Simulation summary

DFT (r2SCAN) gives orthorhombic TaNbCN [Imm2] a unit cell volume of 89.02 Å³, a number of atoms in the cell of 8 and a volume per atom of 11.13 Å³.
MACE-MPA-0 (machine-learned potential) predicts that tetragonal VMoRu [P4/nmm] has a unit cell volume of 87.20 Å³, a number of formula units Z of 2 and a volume per atom of 14.53 Å³.
MEAM (force field) gives Mn5FeCo4 [P4/mmm] a unit cell volume of 115.0 Å³ and a number of formula units Z of 1.
DFT (LDA) gives YPd4HgCd [Cmmm] a unit cell volume (Z = 4) of 464.0 Å³.
SevenNet-0 (machine-learned potential) gives tetragonal AgCuSn [I4/mmm] a unit cell volume (12 atoms) of 227.8 Å³.
DFT-PBEsol predicts that CoFeCr4S8 [F-43m] (remark: not the ground state; doubtful) has a unit cell volume of 890.9 Å³ and a number of formula units Z of 4.
DFT (r2SCAN) predicts that orthorhombic Mn4GaAl [Cmmm] has a unit cell volume of 136.0 Å³ and a number of formula units Z of 2.
DFT (r2SCAN) predicts that trigonal CsK2Bi2ScO6 [P-3] has a unit cell volume (Z = 1) of 240.5 Å³.
r2SCAN+rVV10 gives monoclinic Cu2In4Se7 [C2] a unit cell volume (Z = 2) of 672.9 Å³.
PBE+D3 predicts that rhombohedral GaLu2InO6 [R3] has a unit cell volume (hexagonal axes) of 379.9 Å³, a number of formula units Z of 3 and a volume per atom of 12.66 Å³.
DFT-PBE gives monoclinic YSc5N6 [C2/m] a unit cell volume (24 atoms) of 290.0 Å³.
DFT-PBEsol predicts that hexagonal HfSi2 (hafnium disilicide) [P6/mmm] has a unit cell volume (Z = 1) of 47.92 Å³ and a volume per atom of 15.97 Å³.